First-principles data

At the r2SCAN level, Ba2PaO4 (space group Pbam) shows a unit cell volume (Z = 2) of 261.0 Å³ and a volume per atom of 18.64 Å³.
At the r2SCAN level, tetragonal Cd₄MnTe₅ (space group I-4) shows a unit cell volume of 689.8 Å³, a number of formula units Z of 2 and a volume per atom of 34.49 Å³.
At the MACE-MPA-0 (machine-learned potential) level, monoclinic Au₃Cd₂AsO₆ (space group C2/m) shows a unit cell volume of 357.7 Å³, a number of atoms in the cell of 24 and a volume per atom of 14.90 Å³.
At the PET-OMat-S (machine-learned potential) level, rhombohedral Cu₂SbBr (space group R-3m) shows a unit cell volume (hexagonal axes, 12 atoms) of 238.4 Å³ and a volume per atom of 19.87 Å³.
According to PET-MAD-S 1.6 (machine-learned potential), rhombohedral AlLaPtAu (space group R3m) has a unit cell volume (hexagonal axes, 12 atoms) of 259.6 Å³.
At the r2SCAN level, orthorhombic ZrMnP (space group Pnma) shows a unit cell volume of 177.7 Å³ and a number of atoms in the cell of 12.
At the PET-MAD-S 1.6 (machine-learned potential) level, CuPb2As3 (space group Cc) shows a unit cell volume of 660.7 Å³ and a number of formula units Z of 4.
According to PBEsol, BaAuSn (space group P63/mmc) has a unit cell volume of 184.9 Å³ and a number of atoms in the cell of 6.
At the PBEsol level, cubic ZrRhAs (space group F-43m) shows a unit cell volume (Z = 4) of 219.5 Å³.
According to r2SCAN, monoclinic Ba₂Ca₂Ti₂O₇(O₂) (space group Pc) has a unit cell volume of 416.1 Å³ and a number of atoms in the cell of 30.
According to WC, orthorhombic ZnGeCSe (space group I2₁2₁2₁) has a unit cell volume of 269.9 Å³, a number of atoms in the cell of 16 and a volume per atom of 16.87 Å³.
According to r2SCAN, Ca2TiSe4 (space group P21) has a unit cell volume (14 atoms) of 371.6 Å³.
According to r2SCANh, L21 Ru₂TiSi has a unit cell volume (16 atoms) of 209.8 Å³ and a volume per atom of 13.11 Å³.
At the r2SCAN level, Sr2AgAu4Ga3 (space group P-4m2) shows a unit cell volume of 218.3 Å³ and a number of formula units Z of 1.
At the PBE level, monoclinic CuAg₄Al (space group Pm) shows a unit cell volume of 98.64 Å³ and a number of formula units Z of 1.
According to r2SCAN+D4, tetragonal Sb₂OS₂ (space group P4/nmm) has a unit cell volume (10 atoms) of 199.5 Å³ and a volume per atom of 19.95 Å³.
According to PET-OMat-S (machine-learned potential), tetragonal NbAl (space group P4/mmm) has a unit cell volume of 33.98 Å³, a number of formula units Z of 1 and a volume per atom of 16.99 Å³.
According to MACE-MPA-0 (machine-learned potential), rhombohedral Al₇N₅As₂ (space group R3m) has a unit cell volume (hexagonal axes) of 578.7 Å³ and a number of formula units Z of 3.
According to rigid-ion Morse (force field), tetragonal Sr₂ZrTiO₆ (space group P4/mbm) has a unit cell volume of 262.2 Å³, a number of formula units Z of 2 and a volume per atom of 13.11 Å³.
At the MACE-MPA-0+D3(BJ) (machine-learned potential) level, WMoS2Te2 (space group P3m1) shows a unit cell volume of 125.6 Å³ and a number of atoms in the cell of 6.
At the rigid-ion Morse (force field) level, cubic Ca₃SiO₅ (space group P-43m) shows a unit cell volume of 125.7 Å³, a number of formula units Z of 1 and a volume per atom of 13.96 Å³.
According to r2SCAN, In (space group Im-3m) has a unit cell volume of 52.53 Å³, a number of atoms in the cell of 2 and a volume per atom of 26.26 Å³.
According to PBE, tetragonal KMgBi (space group P4/nmm) has a unit cell volume (6 atoms) of 206.3 Å³.
According to r2SCAN, trigonal Nb₂MoO₆ (space group P-31c) has a unit cell volume of 203.6 Å³ and a number of formula units Z of 2.
At the BEEF-vdW level, trigonal Hf₄S₂Se₅Te (space group P3m1) shows a unit cell volume of 327.9 Å³ and a number of formula units Z of 1.
At the mBEEF level, cubic VPd₃Se₄ (space group P-43m) shows a unit cell volume of 196.7 Å³ and a number of atoms in the cell of 8.
At the r2SCAN level, Y2CuGaGe2 (space group Pmm2) shows a unit cell volume of 119.8 Å³ and a number of atoms in the cell of 6.
According to r2SCAN, orthorhombic TaRh (space group Pmma) has a unit cell volume (Z = 6) of 187.5 Å³ and a volume per atom of 15.63 Å³.
According to r2SCAN+rVV10, tetragonal Fe₂ZnP₂ (space group P-4m2) has a unit cell volume of 79.35 Å³ and a number of atoms in the cell of 5.
At the MS-PBEl level, delta′-Ti₂N shows a unit cell volume of 152.5 Å³ and a number of atoms in the cell of 12.
At the PET-OMat-S (machine-learned potential) level, tetragonal PbHg₄S₅ (space group I4/mmm) shows a unit cell volume of 456.8 Å³, a number of atoms in the cell of 20 and a volume per atom of 22.84 Å³.
At the r2SCAN level, MgNiO2 (space group C2/m) shows a unit cell volume of 219.1 Å³ and a number of atoms in the cell of 24.